Formula & Space group & Functional & Remark & Density of states within about 0.2 eV of the Fermi level [states/eV per atom] \\
\hline
TiSe2 & I41/amd & DFT-PBE & doubtful & 0.342 \\